DFT results

Task: estimate the r2SCAN+rVV10 with HSE06 band edges result for the cobalt monosilicide (110)/tetragonal hafnium oxide (100) interface (remark: this method failed a lab check: a barrier's change between two metals on one substrate).
Answer: n-SBH 1.99 eV and p-SBH 4.32 eV